At the DFT-r2SCAN level, Mg4RhAu [C2/m] shows a Bader partial charge averaged over Mg sites of 1.47 e, a Bader partial charge averaged over Rh sites of -3.27 e and a Bader partial charge averaged over Au sites of -2.60 e.